First-principles data

WNbC (P3m1) | WC | volume of the unit cell 39.28 Å³ | number of formula units Z 1 | volume per atom 13.09 Å³